Calculated properties

Task: estimate the r2SCAN result for Tm₂ZnS₄ (Pnma).
Answer: Tm-projected ⟨ω_ph⟩ 102 1/cm, Zn-projected ⟨ω_ph⟩ 147 1/cm and S-projected ⟨ω_ph⟩ 244 1/cm

Q: What does r2SCAN give for Sc₂WO₆ (P4₂/mnm)?
A: The Sc-projected ⟨ω_ph⟩ is 268 1/cm, the W-projected ⟨ω_ph⟩ is 183 1/cm and the O-projected ⟨ω_ph⟩ is 446 1/cm.

Q: What does r2SCAN+U give for CuFeF₆ (R3̄)?
A: The Cu-projected ⟨ω_ph⟩ is 285 1/cm, the Fe-projected ⟨ω_ph⟩ is 281 1/cm and the F-projected ⟨ω_ph⟩ is 309 1/cm.

Task: estimate the r2SCAN result for Ti3Si (P42/n).
Answer: Ti-projected ⟨ω_ph⟩ 206 1/cm and Si-projected ⟨ω_ph⟩ 324 1/cm

Q: What does r2SCAN give for rock-salt yttrium monoarsenide (Fm3̄m)?
A: The Y-projected ⟨ω_ph⟩ is 144 1/cm and the As-projected ⟨ω_ph⟩ is 160 1/cm.

Task: estimate the r2SCAN result for DyZnPO (R3̄m).
Answer: Dy-projected ⟨ω_ph⟩ 128 1/cm, Zn-projected ⟨ω_ph⟩ 148 1/cm, P-projected ⟨ω_ph⟩ 289 1/cm and O-projected ⟨ω_ph⟩ 396 1/cm

Task: estimate the r2SCAN result for Hf₃TiN₄ (R3̄m).
Answer: Hf-projected ⟨ω_ph⟩ 140 1/cm, Ti-projected ⟨ω_ph⟩ 216 1/cm and N-projected ⟨ω_ph⟩ 504 1/cm

Task: estimate the r2SCAN result for BaRh(PO₄)₂ (C2/m).
Answer: Ba-projected ⟨ω_ph⟩ 86 1/cm, Rh-projected ⟨ω_ph⟩ 274 1/cm, P-projected ⟨ω_ph⟩ 601 1/cm and O-projected ⟨ω_ph⟩ 500 1/cm